DFT results

When Sr$_{2}$Fe$_{3}$O$_{3}$S$_{2}$ (Pbam) is calculated with r2SCAN, the cell volume is 297.2 Å³ and the number of atoms in the cell is 20.
When cubic Laves phase LuAl$_{2}$ (Fd$\bar{3}$m) is calculated with vdW-DF3-opt2, the unit cell volume (24 atoms) is 456.2 Å³.
When IrAsO4 (I41md) is calculated with rMS-RPBEl, the volume of the conventional unit cell is 257.0 Å³, the number of formula units Z is 4 and the volume per atom is 10.71 Å³.
When SrBe2N2 (I4/mcm) is calculated with r²SCAN+rVV10, the volume of the unit cell is 235.0 Å³ and the number of formula units Z is 4.
When NaAgC2 (P4/mmm) is calculated with r2SCAN, the unit cell volume (4 atoms) is 73.11 Å³.
We ran PBE on MoPb2 (I4/mmm) and found that its cell volume V is 135.1 Å³ and its number of atoms in the cell is 6.
We ran MACE-MPA-0 (machine-learned potential) on platinum zinc silicide (Pt$_{5}$ZnSi) (P4/mmm) and found that its unit cell volume (7 atoms) is 107.9 Å³ and its volume per atom is 15.41 Å³.
We ran PBEsol on beryllium copper fluoride (BeCuF$_{4}$) (P2$_{1}$/c) and found that its cell volume (Z = 2) is 112.8 Å³.
We ran r2SCAN on yttrium silver titanium oxide (YAg$_{3}$Ti$_{4}$O$_{12}$) (Im$\bar{3}$) and found that its unit cell volume (Z = 2) is 438.0 Å³.
When ordered MoIn$_{0.5}$Ga$_{0.5}$O$_{4}$ (Imm2) is calculated with HSE06, the cell volume V is 269.8 Å³ and the number of atoms in the cell is 24.
When AgBi3 (P-3m1) is calculated with r²SCAN+rVV10, the unit-cell volume is 2215 Å³ and the number of atoms in the cell is 72.
We ran MS2 on monazite-type SrCrO$_{4}$ and found that its volume of the unit cell (Z = 4) is 344.2 Å³.
When cesium gold cadmium telluride (CsAuCdTe$_{2}$) (Cmme) is calculated with r2SCAN, the unit-cell volume is 747.7 Å³ and the number of atoms in the cell is 20.
We ran PBE on Ti6BiSb (F4132) and found that its unit cell volume (64 atoms) is 1173 Å³.
We ran PBEsol on face-centered cubic Mo and found that its volume of the conventional unit cell is 62.19 Å³ and its number of atoms in the cell is 4.
When the Zr-Mo-Cu compound Zr$_{4}$MoCu$_{3}$ (P4/mmm) is calculated with r2SCAN, the cell volume (8 atoms) is 141.8 Å³.